Simulation summary

PET-OMAD-S (machine-learned potential) gives HfZrO4 (P4/nbm) a cell volume V (12 atoms) of 130.3 Å³. r2SCAN meta-GGA gives ScIr2Sn2 (P-3m1) a cell volume of 97.15 Å³ and a number of atoms in the cell of 5. r2SCAN+D4 predicts that CdCl₂·2H₂O (C2/m, no. 12) has a volume of the conventional unit cell (Z = 2) of 247.9 Å³. r2SCAN meta-GGA gives TaRhCo2 (P4/mmm) a unit-cell volume (Z = 1) of 50.64 Å³ and a volume per atom of 12.66 Å³.